r2SCAN+U run on SrCoF₄ (I4₁/a, no. 88) finished: formation energy = -3.27 eV per atom
r²SCAN run on Y₂ZnAl (P4/mmm, no. 123) finished: formation energy = -0.43 eV per atom